First-principles data

At the LDA level, ThSc (P4/mmm) shows a cell volume V of 52.53 Å³, a number of formula units Z of 1 and a volume per atom of 26.27 Å³.

At the r2SCAN level, sodium osmium oxide (Na3OsO5) (P3_121) shows a cell volume V (Z = 3) of 351.8 Å³.

According to r2SCAN, intermetallic K2BaPb (Pmmn) has a cell volume V of 365.8 Å³ and a number of atoms in the cell of 8.

At the r2SCAN level, Hg4SO4 (C2/c) shows a cell volume V of 693.0 Å³, a number of formula units Z of 4 and a volume per atom of 19.25 Å³.

At the PBEsol level, ZnGeHf2O6 (R3) shows a cell volume V (hexagonal axes) of 360.9 Å³ and a number of atoms in the cell of 30.

According to HISS, IrPb (P63/mmc) has a cell volume V (Z = 2) of 81.59 Å³ and a volume per atom of 20.40 Å³.

At the PBEsol level, TiSi3Ru4 (Im-3m) shows a cell volume V (Z = 2) of 202.0 Å³ and a volume per atom of 12.62 Å³.

At the PET-MAD-S 1.6 (machine-learned potential) level, yttrium copper selenide (YCuSe2) (R-3m) shows a cell volume V (hexagonal axes, Z = 3) of 351.4 Å³.

At the r2SCAN level, intermetallic Tm5In3 (P6_3/mcm) shows a cell volume V (Z = 2) of 441.4 Å³.

At the PBE level, intermetallic Mg2LaMn9 (P6_3/mmc) shows a cell volume V of 363.4 Å³ and a number of atoms in the cell of 24.

At the r²SCAN+D3(BJ) level, OsHBrCl5 (Cm) shows a cell volume V (16 atoms) of 383.6 Å³.

According to r2SCAN, In5P4As (I-4) has a cell volume V of 525.5 Å³ and a number of atoms in the cell of 20.

According to SevenNet-0 (machine-learned potential), AgPt3Au2 (C2) has a cell volume V of 201.3 Å³ and a number of atoms in the cell of 12.

According to PBEsol, zinc indium gallium telluride (ZnInGaTe4) (I-4) has a cell volume V (14 atoms) of 434.8 Å³.

At the PET-MAD-S 1.6 (machine-learned potential) level, cubic Laves phase PbAu2 shows a cell volume V (24 atoms) of 524.0 Å³.

According to PBEsol, intermetallic Mg4PdAg2Sn (C2/m) has a cell volume V of 293.0 Å³ and a number of atoms in the cell of 16.